First-principles data

Within r2SCAN with spin–orbit coupling, electron carriers in trigonal Sr2CaS3 (P-3m1, #164) is found to have a thermopower S with 1e+18 carriers/cm³ at 900 K of -642 μV K⁻¹, a thermopower S with 1e+19 carriers/cm³ at 900 K of -444 μV K⁻¹, a thermopower S with 1e+20 carriers/cm³ at 900 K of -250 μV K⁻¹ and a thermopower S with 1e+21 carriers/cm³ at 900 K of -89 μV K⁻¹.
Electron carriers in rhombohedral Y3ScO6 (R-3, #148) was studied in r2SCAN with spin–orbit coupling, where its thermopower S with 1e+18 carriers/cm³ at 900 K equals -706 μV K⁻¹, its thermopower S with 1e+19 carriers/cm³ at 900 K equals -509 μV K⁻¹, its thermopower S with 1e+20 carriers/cm³ at 900 K equals -321 μV K⁻¹ and its thermopower S with 1e+21 carriers/cm³ at 900 K equals -174 μV K⁻¹.
Electron carriers in monoclinic Se2S (P2_1, #4) was studied in r2SCAN with spin–orbit coupling, where its thermopower S with 1e+18 carriers/cm³ at 900 K equals -764 μV K⁻¹, its thermopower S with 1e+19 carriers/cm³ at 900 K equals -566 μV K⁻¹, its thermopower S with 1e+20 carriers/cm³ at 900 K equals -369 μV K⁻¹ and its thermopower S with 1e+21 carriers/cm³ at 900 K equals -182 μV K⁻¹.
Mobile holes (h⁺) in trigonal BaAl2Ti2O8 (P-3, #147) was studied in HSE06 with spin–orbit coupling, where its thermopower S with 1e+18 carriers/cm³ at 900 K equals 877 μV K⁻¹, its thermopower S with 1e+19 carriers/cm³ at 900 K equals 679 μV K⁻¹, its thermopower S with 1e+20 carriers/cm³ at 900 K equals 480 μV K⁻¹ and its thermopower S with 1e+21 carriers/cm³ at 900 K equals 282 μV K⁻¹.
Mobile holes (h⁺) in tetragonal AgCuIn2Te4 (I-42m, #121) was studied in HSE06 with spin–orbit coupling, where its thermopower S with 1e+18 carriers/cm³ at 900 K equals 45 μV K⁻¹, its thermopower S with 1e+19 carriers/cm³ at 900 K equals 378 μV K⁻¹, its thermopower S with 1e+20 carriers/cm³ at 900 K equals 211 μV K⁻¹ and its thermopower S with 1e+21 carriers/cm³ at 900 K equals 82 μV K⁻¹.
Holes in GaPO3S (P1) was studied in r2SCAN with spin–orbit coupling, where its thermopower S with 1e+18 carriers/cm³ at 900 K equals 812 μV K⁻¹, its thermopower S with 1e+19 carriers/cm³ at 900 K equals 614 μV K⁻¹, its thermopower S with 1e+20 carriers/cm³ at 900 K equals 415 μV K⁻¹ and its thermopower S with 1e+21 carriers/cm³ at 900 K equals 216 μV K⁻¹.
Within HSE06 with spin–orbit coupling, mobile holes (h⁺) in tetragonal Ca4Sb2Te (I-42d, #122) is found to have a thermopower S with 1e+18 carriers/cm³ at 900 K of 559 μV K⁻¹, a thermopower S with 1e+19 carriers/cm³ at 900 K of 363 μV K⁻¹, a thermopower S with 1e+20 carriers/cm³ at 900 K of 187 μV K⁻¹ and a thermopower S with 1e+21 carriers/cm³ at 900 K of 57 μV K⁻¹.
Mobile holes (h⁺) in monoclinic Zn3In2F8 (C2/m, #12) was studied in HSE06 with spin–orbit coupling, where its thermopower S with 1e+18 carriers/cm³ at 900 K equals 712 μV K⁻¹, its thermopower S with 1e+19 carriers/cm³ at 900 K equals 514 μV K⁻¹, its thermopower S with 1e+20 carriers/cm³ at 900 K equals 317 μV K⁻¹ and its thermopower S with 1e+21 carriers/cm³ at 900 K equals 129 μV K⁻¹.
Within HSE06 with spin–orbit coupling, electrons in Zn4Se3S (P-43m) is found to have a thermopower S with 1e+18 carriers/cm³ at 900 K of -399 μV K⁻¹, a thermopower S with 1e+19 carriers/cm³ at 900 K of -210 μV K⁻¹ and a thermopower S with 1e+20 carriers/cm³ at 900 K of -73 μV K⁻¹.
Within HSE06, holes in KSmTe2 (R-3m) is found to have a thermopower S with 1e+18 carriers/cm³ at 900 K of 645 μV K⁻¹, a thermopower S with 1e+19 carriers/cm³ at 900 K of 447 μV K⁻¹, a thermopower S with 1e+20 carriers/cm³ at 900 K of 254 μV K⁻¹ and a thermopower S with 1e+21 carriers/cm³ at 900 K of 96 μV K⁻¹.
Electron carriers in orthorhombic Ta3O7F (Cmmm, #65) was studied in HSE06 with spin–orbit coupling, where its thermopower S with 1e+18 carriers/cm³ at 900 K equals -670 μV K⁻¹, its thermopower S with 1e+19 carriers/cm³ at 900 K equals -472 μV K⁻¹, its thermopower S with 1e+20 carriers/cm³ at 900 K equals -277 μV K⁻¹ and its thermopower S with 1e+21 carriers/cm³ at 900 K equals -102 μV K⁻¹.
Electron carriers in anti-K2NiF4-type Sr4Sb2O was studied in HSE06 with spin–orbit coupling, where its thermopower S with 1e+18 carriers/cm³ at 900 K equals -490 μV K⁻¹, its thermopower S with 1e+19 carriers/cm³ at 900 K equals -295 μV K⁻¹ and its thermopower S with 1e+20 carriers/cm³ at 900 K equals -132 μV K⁻¹.
Electron carriers in monoclinic Ta3SBr7 (Cm, #8) was studied in HSE06 with spin–orbit coupling, where its thermopower S with 1e+18 carriers/cm³ at 900 K equals -753 μV K⁻¹, its thermopower S with 1e+19 carriers/cm³ at 900 K equals -560 μV K⁻¹, its thermopower S with 1e+20 carriers/cm³ at 900 K equals -361 μV K⁻¹ and its thermopower S with 1e+21 carriers/cm³ at 900 K equals -157 μV K⁻¹.
Within HSE06 with spin–orbit coupling, mobile holes (h⁺) in tetragonal Mg2ZnWN4 (I-42m, #121) is found to have a thermopower S with 1e+18 carriers/cm³ at 900 K of 817 μV K⁻¹, a thermopower S with 1e+19 carriers/cm³ at 900 K of 619 μV K⁻¹, a thermopower S with 1e+20 carriers/cm³ at 900 K of 421 μV K⁻¹ and a thermopower S with 1e+21 carriers/cm³ at 900 K of 226 μV K⁻¹.
Within HSE06 with spin–orbit coupling, mobile holes (h⁺) in monoclinic ordered Sc2Se0.5S2.5 (C2/m, #12) is found to have a thermopower S with 1e+18 carriers/cm³ at 900 K of 363 μV K⁻¹, a thermopower S with 1e+19 carriers/cm³ at 900 K of 503 μV K⁻¹, a thermopower S with 1e+20 carriers/cm³ at 900 K of 315 μV K⁻¹ and a thermopower S with 1e+21 carriers/cm³ at 900 K of 144 μV K⁻¹.
Mobile holes (h⁺) in orthorhombic BaAg2SiSe4 (I222, #23) was studied in r2SCAN with spin–orbit coupling (remark: The undoped crystal's own electrons and holes change the coefficient by 10 μV/K or more up to 10¹⁸ per cm³ at 900 K, and the second set's often at heavier doping and lower temperature too. Those values hang on the gap, and on giving electrons and holes the same relaxation time. r2SCAN usually makes a gap too narrow. HSE06 gives these bands a gap of 1.23 eV), where its thermopower S with 1e+18 carriers/cm³ at 900 K equals 451 μV K⁻¹, its thermopower S with 1e+19 carriers/cm³ at 900 K equals 319 μV K⁻¹ and its thermopower S with 1e+20 carriers/cm³ at 900 K equals 143 μV K⁻¹.
Electron carriers in monoclinic Ag2CdSnSe3S (Cm, #8) was studied in HSE06 with spin–orbit coupling, where its thermopower S with 1e+18 carriers/cm³ at 900 K equals -363 μV K⁻¹, its thermopower S with 1e+19 carriers/cm³ at 900 K equals -189 μV K⁻¹ and its thermopower S with 1e+20 carriers/cm³ at 900 K equals -70 μV K⁻¹.
Mobile holes (h⁺) in monoclinic TlBSe3 (Cc, #9) was studied in HSE06 with spin–orbit coupling, where its thermopower S with 1e+18 carriers/cm³ at 900 K equals 670 μV K⁻¹, its thermopower S with 1e+19 carriers/cm³ at 900 K equals 472 μV K⁻¹, its thermopower S with 1e+20 carriers/cm³ at 900 K equals 276 μV K⁻¹ and its thermopower S with 1e+21 carriers/cm³ at 900 K equals 105 μV K⁻¹.
Electron carriers in monoclinic Cu2CdGeTeS3 (Cm, #8) was studied in HSE06 with spin–orbit coupling, where its thermopower S with 1e+18 carriers/cm³ at 900 K equals -435 μV K⁻¹, its thermopower S with 1e+19 carriers/cm³ at 900 K equals -250 μV K⁻¹ and its thermopower S with 1e+20 carriers/cm³ at 900 K equals -128 μV K⁻¹.
Electron carriers in half-Heusler HfIrBi was studied in HSE06 with spin–orbit coupling, where its thermopower S with 1e+18 carriers/cm³ at 900 K equals -38 μV K⁻¹, its thermopower S with 1e+19 carriers/cm³ at 900 K equals -74 μV K⁻¹ and its thermopower S with 1e+20 carriers/cm³ at 900 K equals -81 μV K⁻¹.
Within r2SCAN with spin–orbit coupling, mobile holes (h⁺) in tetragonal Zr2FePtSb2 (I-42d, #122) (remark: The undoped crystal's own electrons and holes change the coefficient by 10 μV/K or more up to 10¹⁸ per cm³ at 900 K, and the second set's often at heavier doping and lower temperature too. Those values hang on the gap, and on giving electrons and holes the same relaxation time. HSE06 gives these bands a gap of 1.54 eV) is found to have a thermopower S with 1e+18 carriers/cm³ at 900 K of 504 μV K⁻¹, a thermopower S with 1e+19 carriers/cm³ at 900 K of 619 μV K⁻¹, a thermopower S with 1e+20 carriers/cm³ at 900 K of 427 μV K⁻¹ and a thermopower S with 1e+21 carriers/cm³ at 900 K of 232 μV K⁻¹.
Mobile holes (h⁺) in monoclinic ordered PbZr0.75Ti0.25O3 (Cm, #8) was studied in HSE06 with spin–orbit coupling, where its thermopower S with 1e+18 carriers/cm³ at 900 K equals 715 μV K⁻¹, its thermopower S with 1e+19 carriers/cm³ at 900 K equals 517 μV K⁻¹, its thermopower S with 1e+20 carriers/cm³ at 900 K equals 322 μV K⁻¹ and its thermopower S with 1e+21 carriers/cm³ at 900 K equals 144 μV K⁻¹.
Electron carriers in orthorhombic CsCu2Cl3 (Cmcm, #63) was studied in HSE06 with spin–orbit coupling, where its thermopower S with 1e+18 carriers/cm³ at 900 K equals -518 μV K⁻¹, its thermopower S with 1e+19 carriers/cm³ at 900 K equals -322 μV K⁻¹ and its thermopower S with 1e+20 carriers/cm³ at 900 K equals -143 μV K⁻¹.
Within r2SCAN with spin–orbit coupling, mobile holes (h⁺) in monoclinic LiCaGaN2 (P2_1/c, #14) is found to have a thermopower S with 1e+18 carriers/cm³ at 900 K of 762 μV K⁻¹, a thermopower S with 1e+19 carriers/cm³ at 900 K of 564 μV K⁻¹, a thermopower S with 1e+20 carriers/cm³ at 900 K of 367 μV K⁻¹ and a thermopower S with 1e+21 carriers/cm³ at 900 K of 178 μV K⁻¹.
Within HSE06 with spin–orbit coupling, holes in Mg2Sn2As3P (C2) is found to have a thermopower S with 1e+18 carriers/cm³ at 900 K of 667 μV K⁻¹, a thermopower S with 1e+19 carriers/cm³ at 900 K of 470 μV K⁻¹, a thermopower S with 1e+20 carriers/cm³ at 900 K of 282 μV K⁻¹ and a thermopower S with 1e+21 carriers/cm³ at 900 K of 128 μV K⁻¹.
Within r2SCAN with spin–orbit coupling, mobile holes (h⁺) in 2H-lead iodide (P-3m1, #164) is found to have a thermopower S with 1e+18 carriers/cm³ at 900 K of 751 μV K⁻¹, a thermopower S with 1e+19 carriers/cm³ at 900 K of 553 μV K⁻¹, a thermopower S with 1e+20 carriers/cm³ at 900 K of 359 μV K⁻¹ and a thermopower S with 1e+21 carriers/cm³ at 900 K of 182 μV K⁻¹.